Q: What does r2SCAN with HSE06 band edges give for silicon replacing aluminum in orthorhombic Al4SnO7 (Pmn21, No. 31) (4b site (0.12, 0.17, 0))?
A: The number of unpaired electrons in the +1 charge state is 0.00 and the number of unpaired electrons in the 0 charge state is 1.

Task: estimate the r2SCAN+rVV10 with HSE06 band edges result for an antimony-on-zinc antisite defect in chalcopyrite ZnSiSb2 (remark: further charges may be stable).
Answer: number of unpaired electrons in the +2 charge state 1, number of unpaired electrons in the +1 charge state 0.00, number of unpaired electrons in the -1 charge state 0.00 and number of unpaired electrons in the -3 charge state 0.00

Task: estimate the r2SCAN with HSE06 band edges result for phosphorus replacing silicon in baghdadite (Ca3ZrSi2O9) (Wyck. 4e, frac. coords [0.4, 0.14, 0.81]) (remark: further charges may be stable).
Answer: number of unpaired electrons in the +1 charge state 0.00, number of unpaired electrons in the 0 charge state 1 and number of unpaired electrons in the -1 charge state 0.00

Q: What does r2SCAN+rVV10 with HSE06 band edges give for a vacancy on the magnesium sublattice in monoclinic Mg2Sn2As3P (C2, No. 5)?
A: The number of unpaired electrons in the +2 charge state is 0.00, the number of unpaired electrons in the +1 charge state is 1, the number of unpaired electrons in the 0 charge state is 0.00 and the number of unpaired electrons in the -2 charge state is 0.00.

Q: What does r2SCAN+rVV10 with HSE06 band edges give for In vacancy in CuAu-I ordered InGaAs2 (P-4m2)?
A: The number of unpaired electrons in the -2 charge state is 1.

Q: What does r2SCAN with HSE06 band edges give for aluminum replacing zinc in rhombohedral YZnPO (R-3m, No. 166)?
A: The number of unpaired electrons in the +1 charge state is 0.00, the number of unpaired electrons in the 0 charge state is 1 and the number of unpaired electrons in the -1 charge state is 0.00.

Q: What does r2SCAN with HSE06 band edges give for carbon replacing arsenic in hexagonal Na3As (P63/mmc, No. 194)?
A: The number of unpaired electrons in the +2 charge state is 1, the number of unpaired electrons in the +1 charge state is 2 and the number of unpaired electrons in the 0 charge state is 1.

Task: estimate the r2SCAN with HSE06 band edges result for N on S's site in MgCd2S3 (Imm2) (site 2b at 0 0.5 0.27) (remark: further charges may be stable).
Answer: number of unpaired electrons in the +3 charge state 2, number of unpaired electrons in the +2 charge state 1, number of unpaired electrons in the 0 charge state 1 and number of unpaired electrons in the -1 charge state 0.00